DFT results

TiFe₇ (Im3̄m), j: 1.0, double counting: fixed, bands: r2scan, kelvin: 600, wavelength: 5000
functional: r²SCAN+DMFT at 600 K with J = 1 eV and a fixed double counting
band gap in the paramagnetic state (DMFT optics): 0.0 eV
5000 nm optical reflectivity within DMFT: 85 %
DMFT-calculated linear absorption coefficient for 5000 nm light: 31.5 per μm
ratio of DMFT to DFT optical spectral weight up to 0.5 eV: 59 %
fraction of incident solar energy absorbed by the flat metal surface in DMFT: 31.4 %
visible light transmittance of a 10 nm metal film (DMFT): 16 %